DFT results

According to HSE06 with r2SCAN's spin-orbit shift, TiNBr on GaSe has a calculated lower sheet's gap of 2.98 eV and a calculated upper sheet's gap of 1.60 eV. At the HSE06 with r2SCAN's spin-orbit shift level, 1L-WSSe/1L-Mo0.25W0.75S2 shows a calculated lower sheet's gap of 2.048 eV and a calculated upper sheet's gap of 1.904 eV. According to HSE06 with r2SCAN's spin-orbit shift, GeI2 on SnSe2 has a calculated lower sheet's gap of 1.45 eV and a calculated upper sheet's gap of 2.66 eV. At the HSE06 with r2SCAN's spin-orbit shift level, 1L-PtS2/1L-MoTeSe shows a calculated lower sheet's gap of 1.59 eV and a calculated upper sheet's gap of 2.62 eV. According to HSE06 with r2SCAN's spin-orbit shift, 1L-MoSe2/1L-PbFI has a calculated lower sheet's gap of 2.774 eV and a calculated upper sheet's gap of 1.795 eV. According to HSE06 with r2SCAN's spin-orbit shift, PtTeSe on MoTeS has a calculated lower sheet's gap of 1.490 eV and a calculated upper sheet's gap of 1.131 eV. At the HSE06 with r2SCAN's spin-orbit shift level, 1L-Mo0.75W0.25S2/1L-WTeS shows a calculated lower sheet's gap of 1.649 eV and a calculated upper sheet's gap of 2.064 eV. At the HSE06 with r2SCAN's spin-orbit shift level, 1L-PtSSe/1L-Mo0.5W0.5S2 shows a calculated lower sheet's gap of 2.051 eV and a calculated upper sheet's gap of 2.111 eV. At the HSE06 with r2SCAN's spin-orbit shift level, HfS2 on MoSi2N4 shows a calculated lower sheet's gap of 2.40 eV and a calculated upper sheet's gap of 2.01 eV. At the HSE06 with r2SCAN's spin-orbit shift level, 1L-MgCl2/1L-MoS2 shows a calculated lower sheet's gap of 2.07 eV and a calculated upper sheet's gap of 7.44 eV. At the HSE06 with r2SCAN's spin-orbit shift level, 1L-In2Se3-tet/1L-SbI3 shows a calculated lower sheet's gap of 2.42 eV and a calculated upper sheet's gap of 1.50 eV. At the HSE06 with r2SCAN's spin-orbit shift level, SiH on MoTeS shows a calculated lower sheet's gap of 1.49 eV and a calculated upper sheet's gap of 2.91 eV. According to HSE06 with r2SCAN's spin-orbit shift, SiH on ZrS3 has a calculated lower sheet's gap of 2.013 eV and a calculated upper sheet's gap of 2.907 eV. According to HSE06 with r2SCAN's spin-orbit shift, 1L-YOI/1L-HfSe3 has a calculated lower sheet's gap of 1.05 eV and a calculated upper sheet's gap of 4.44 eV. According to HSE06 with r2SCAN's spin-orbit shift, 1L-HfNI/1L-GaS has a calculated lower sheet's gap of 3.297 eV and a calculated upper sheet's gap of 1.367 eV.